Simulation summary

We ran DFT-PBEsol on KCrS2 (space group R-3m) and found that its volume of the unit cell (hexagonal axes) is 235.4 Å³, its number of formula units Z is 3 and its volume per atom is 19.61 Å³.

We ran PET-OMAD-S (machine-learned potential) on RuPt2Au (space group P4/mmm, no. 123) and found that its cell volume V (Z = 1) is 60.17 Å³.

We ran DFT-r2SCAN on Y5Ru2 (space group C2/c, no. 15) and found that its unit cell volume is 730.8 Å³, its number of formula units Z is 4 and its volume per atom is 26.10 Å³.

We ran DFT-PBEsol on Mo2C (space group P-31m, no. 162) and found that its unit-cell volume is 110.1 Å³, its number of formula units Z is 3 and its volume per atom is 12.23 Å³.

We ran N12 on TlCu3O2 (space group P2) and found that its volume of the conventional unit cell (12 atoms) is 194.9 Å³ and its volume per atom is 16.24 Å³.

We ran DFT-r2SCAN on cubic perovskite CaSnO3 and found that its volume of the conventional unit cell is 64.79 Å³ and its number of formula units Z is 1.

We ran DFT-r2SCAN on Cs5Ac5Ta6Nb4O35 (space group P4, no. 75) and found that its unit cell volume is 883.3 Å³ and its number of formula units Z is 1.

We ran optB88-vdW on InTe (space group C2/m, no. 12) and found that its volume of the unit cell (Z = 12) is 872.7 Å³ and its volume per atom is 36.36 Å³.

We ran WC on body-centered cubic Au and found that its cell volume (2 atoms) is 34.69 Å³ and its volume per atom is 17.35 Å³.

When La3YLu2Se3S3 (space group Cm) is calculated with BEEF-vdW, the cell volume V is 586.9 Å³, the number of formula units Z is 2 and the volume per atom is 24.46 Å³.

We ran r²SCAN+rVV10 on Zr2VCo2Cu (space group P1, no. 1) and found that its unit-cell volume (12 atoms) is 172.4 Å³.

We ran DFT-PBEsol on AgCu3Al2 (space group P3m1, no. 156) and found that its unit cell volume (6 atoms) is 81.60 Å³.